formula  space group  case  theory  remark  result
GaAl4P4As  #160  -  PET-OMat-S (machine-learned potential)  -  energy of formation -0.6 eV per atom
Hg3TeSe2  Cc  -  r²SCAN + spin-orbit coupling  The undoped crystal's own electrons and holes change the coefficient by 10 μV/K or more up to 10¹⁹ per cm³ at 300 K, up to 10²⁰ at 600 K and up to 10²⁰ at 900 K, and the second set's often at heavier doping and lower temperature too. Those values, of which some even have their sign reversed, hang on the gap, and on giving electrons and holes the same relaxation time. r2SCAN can close a real gap. HSE06 gives these bands a gap of 0.01 eV  undoped Seebeck coefficient with scattering by density of states (300 K) -109 μV/K; undoped Seebeck coefficient with scattering by density of states (600 K) -94 μV/K; undoped Seebeck coefficient with scattering by density of states (900 K) -83 μV/K
AgCuCr4Se8  #216  at a temperature of 600 K  DFT-r2SCAN  -  frequency below which heat is carried (50%) 34 cm-1; frequency below which heat is carried (90%) 105 cm-1
RbBa4Sb3O  #140  -  DFT-HSE06  -  theoretical band gap 1.6 eV
RbSO2F  #11  -  r²SCAN+rVV10  -  energy of formation -2.0 eV per atom
Cd2ZnSe2S  Cmc21  at 300 K  r²SCAN+rVV10  -  lattice thermal conductivity 4.8 W/(m K); isotopically pure lattice thermal conductivity 4.9 W/(m K); lattice thermal conductivity in 100 nm grains 2.2 W/(m K); lattice thermal diffusivity 3.1 mm²/s; isochoric heat capacity 1.56 MJ/(m³ K); heat capacity weighted anharmonic linewidth percent of frequency 2.1
Al6C3N2  #166  conduction-band electrons  HSE06 + spin-orbit coupling  -  Seebeck coefficient at 300 K (doping 1e+18 per cm³) -544 μV/K; Seebeck coefficient at 300 K (doping 1e+19 per cm³) -346 μV/K; Seebeck coefficient at 300 K (doping 1e+20 per cm³) -150 μV/K; Seebeck coefficient at 300 K (doping 1e+21 per cm³) -21 μV/K
Pd2NiPtGe2  #115  -  SG4  -  volume 14 Å³ per atom
Cu2ZnSnTe3Se  #8  conduction-band electrons  HSE06 + spin-orbit coupling  -  Seebeck coefficient at 600 K (doping 1e+18 per cm³) -208 μV/K; Seebeck coefficient at 600 K (doping 1e+19 per cm³) -214 μV/K; Seebeck coefficient at 600 K (doping 1e+20 per cm³) -99 μV/K
SrSb2S4  #14  -  r²SCAN+rVV10 shifted to the HSE06 gap  -  theoretical onset above band gap 0.12 eV; onset of direct absorption at 10 per μm 2.61 eV; direct absorption at 589 nm 0.00 per μm; efficiency of an ideal solar cell 0.5 μm thick by direct absorption 17.1 %
Ni4Pt4Ga  #139  -  DFT-r2SCAN  -  energy of formation -0.3 eV per atom
LiP2  #14  -  DFT-HSE06  -  theoretical least direct gap 2.23 eV; theoretical band gap with spin-orbit coupling 1.83 eV